First-principles data

At the r²SCAN+rVV10 level, monoclinic copper germanium sulfide (space group Cc, monoclinic) shows a shear elastic modulus of 37 GPa and a Young's modulus of elasticity of 97 GPa. At the HSE06 level, rhombohedral Bi1 O6 Sb1 Zn2 (space group R-3, rhombohedral) (remark: doubtful: two programs disagree under PBEsol) shows a lowest zone-centre optic mode frequency (negative when imaginary) of -41.90 cm^-1. According to r2SCAN, tetragonal Ba2 Cu3 Ga1 Sn4 (space group P-4m2, tetragonal) has a Vzz at the Ba nucleus of -4.36 ×10²¹ V/m², a Ba quadrupolar asymmetry parameter ηQ of 1, a Ba quadrupolar coupling constant CQ (absolute value) of 24.9 MHz, a highest nuclear quadrupole resonance frequency of barium of 14.4 MHz, a Vzz at the Ga nucleus of -4.21 ×10²¹ V/m² and a Ga quadrupolar asymmetry parameter ηQ of 0.00. At the r2SCAN level, monoclinic Ga1 Sc2 Sn1 (space group P2₁/m, monoclinic) shows a nearest-neighbour Ga–Sn distance of 2.73 Å and a nearest-neighbour Sc–Ga distance of 2.83 Å. According to r2SCAN, a (11-20)-oriented hexagonal In1 S2 Sc1 surface (space group P6₃/mmc, hexagonal) (7.3-Å-thick slab) has an E_vac − E_VBM of 4.6 eV. At the r²SCAN+rVV10 level, orthorhombic magnesium formate dihydrate (space group Pbca, orthorhombic) shows a computed Eg^dir of 5.53 eV. According to r²SCAN+rVV10, double-layer CaHBr has an energy per unit area required to separate the layers of 0.27 J m-2, a tangential interface stiffness (Kt) of 31.4 GPa/nm and a van der Waals gap (nucleus to nucleus) of 2.730 Å. At the r2SCAN level, Ta2MnCo (space group Fm-3m) shows a saturation magnetization of 0.35 T and a spin polarisation at the Fermi level of 33 %. At the r2SCAN level, hexagonal Ba1 N7 Si4 Yb1 (space group P6₃mc, hexagonal) (at T = 300 K) shows a lattice thermal conductivity of 12 W/m·K, a lattice thermal conductivity κl in the absence of isotopic disorder of 12 W/m·K, a lattice thermal conductivity at a grain size of 100 nm of 5.4 W/m·K, a lattice contribution to the thermal diffusivity of 5.5 mm²/s, a constant-volume volumetric heat capacity ρc_v of 2.21 MJ/(m³ K) and an anharmonic phonon line width in % of frequency (heat-capacity-weighted average) of 0.68. At the r2SCAN level, hexagonal B1 Pr1 Pt4 (space group P6/mmm, hexagonal) shows a B quadrupolar asymmetry parameter ηQ of 0.00. According to r2SCAN, Ti2NbPt (space group Ama2) has a Fermi-level DOS projected onto Ti 3d orbitals (per eV per Ti atom) of 0.61, a Fermi-level DOS projected onto Nb 4d orbitals (per eV per Nb atom) of 0.63 and a Fermi-level DOS projected onto Pt 5d orbitals (per eV per Pt atom) of 0.20. At the PBEsol level, orthorhombic Np1 Pt1 (space group Cmcm, orthorhombic) shows a computed band-gap energy of 0.0 eV. According to r²SCAN+rVV10, monoclinic tetraphosphorus heptoxide (space group P2₁/c, monoclinic) has a ΔHf of -1.8 eV per atom. At the HSE06 level, Be2SeS (space group P63mc) shows a computed Eg^dir of 5.24 eV and an energy relative to competing phases of 21 meV/atom. According to GW (G0W0@r²SCAN), NaBaP (space group P-62m) has a computed band-gap energy of 1.8 eV. According to vdW-DF-cx, MgCN2 (space group R-3m) (-2% uniaxial strain along [0001]) has a conduction-band effective mass of 0.96 m0. According to r²SCAN+rVV10 with HSE06 band edges, a Ni₂Si(001) contact to K₂HgO₂(110) (remark: this method failed a lab check: a barrier's change between two metals on one substrate) has an electron Schottky barrier of 0.944 eV and a hole Schottky barrier of 2.34 eV. According to HSEsol, triclinic C₁₈H₁₄O₂Se₂ (space group P-1, triclinic) has a computed minimum direct energy gap of 1.467 eV. According to r²SCAN+U, tetragonal tungsten bronze K₂CeNb₅O₁₅ has an electron occupation of the 3p subshell per potassium atom of 6.0, a K 3p-band center vs. VBM (occupied states) of -13.42 eV, an electron occupation of the 5d subshell per cerium atom of 1.1, a Ce 5d-band center vs. VBM (occupied states) of -4.62 eV, an electron occupation of the 4f subshell per cerium atom of 1.2 and a Ce 4f-band center vs. VBM (occupied states) of -0.32 eV. According to HSE06, hexagonal Cu1 Ga2 Mg6 (space group P-62m, hexagonal) (remark: without LO-TO splitting) has a highest Γ-point phonon frequency of 257 cm^-1. At the r2SCAN level, rhombohedral Na3 O8 Pd1 Sc3 (space group R-3m, rhombohedral) shows a Vzz at the Na nucleus of -0.92 ×10²¹ V/m², a Na quadrupolar asymmetry parameter ηQ of 0.24, a Na quadrupolar coupling constant CQ (absolute value) of 2.32 MHz, a highest nuclear quadrupole resonance frequency of sodium of 1.17 MHz, a Vzz at the Sc nucleus of 3.65 ×10²¹ V/m² and a Sc quadrupolar asymmetry parameter ηQ of 0.06. At the r2SCAN level, the (40-1) surface of Pd16B3 (space group C2/c) shows a WF of 5.0 eV. According to r2SCAN, TiW3Si2C6 (space group P3m1) has a mean atomic volume of 12 Å^3/atom. At the PBE level, nantokite (copper(I) chloride) shows a G_iso of 11.1 GPa, an isotropic Young's modulus of 31.0 GPa, an isotropic Poisson ratio ν of 0.394, a stiffness matrix element C11 of 57.1 GPa, a stiffness matrix element C12 of 44.6 GPa and a stiffness matrix element C13 of 44.6 GPa. As measured, CuCl (F-43m) has a shear modulus of 8.9 GPa, a Young's modulus of 24.8 GPa, a Poisson's ratio of 0.396 (zincblende, Hill average from single-crystal stiffnesses, ultrasonic pulse), a C11 of 45.4 GPa (cubic, single crystal, 298 K) and a C12 of 36.3 GPa (sphalerite). According to r2SCAN, Pd2PtAg5 (space group Pbam) has a ΔHf of -0.1 eV per atom. At the PBEsol level, BeZn4S3Se2 (space group I-4m2) shows a lowest zone-centre optic mode frequency (negative when imaginary) of 62.25 cm^-1. According to PBEsol, D022 TaPd3 (space group I4/mmm) (+2.4% uniaxial strain along [100]) (remark: without LO-TO splitting) has a highest Γ-point phonon frequency of 213 cm^-1. According to BEEF-vdW, a (11-20)-oriented rhombohedral Al4 N1 P3 surface (space group R3m, rhombohedral) (7.4-Å-thick slab) has a computed band-gap energy of 1.7 eV. At the HSE12s level, cubic Ca6 Ga1 In1 O2 (space group Fm-3m, cubic) shows a mean atomic volume of 23 Å^3/atom. According to PET-OMat-S (machine-learned potential), rhombohedral Al1 Hf3 Mn4 (space group R-3m, rhombohedral) has a Voigt–Reuss–Hill shear modulus of 68.38 GPa, a Young's modulus E in the Hill approximation of 176.7 GPa, a stiffness matrix element C11 of 231.6 GPa, a stiffness matrix element C12 of 95.56 GPa, a stiffness matrix element C13 of 97.93 GPa and a stiffness matrix element C33 of 228.8 GPa. At the r²SCAN+rVV10 level, monoclinic C₈H₁₈N₂O₉ (space group P2/c, monoclinic) shows a Bader volume averaged over C sites of 6.5 Å³, a Bader volume averaged over H sites of 3.7 Å³, a Bader volume averaged over O sites of 17.1 Å³ and a Bader volume averaged over N sites of 12.8 Å³. At the r2SCAN level, a (010)-oriented orthorhombic Al1 Au2 Pd3 surface (space group Cmmm, orthorhombic) (12.4-Å-thick slab) shows a density of states within about 0.2 eV of the Fermi energy of 0.266 states/eV per atom.